DFT results

Within r2SCAN meta-GGA, AlB2-type HfB2 (space group P6/mmm) is found to have a ρλ product along [001] of 23.61 10⁻¹⁶ Ω m².
Be (space group P63/mmc) was studied in DFT (PBE), where its ρλ product along [001] equals 24.88 10⁻¹⁶ Ω m².
Zn₅Sr (space group P6/mmm) was studied in DFT (PBEsol), where its ρλ product along [001] equals 10.75 10⁻¹⁶ Ω m².
Within DFT (PBEsol), RuO₂ (ruthenium(IV) oxide) (space group P4₂/mnm) is found to have a ρλ product along [001] of 10.84 10⁻¹⁶ Ω m².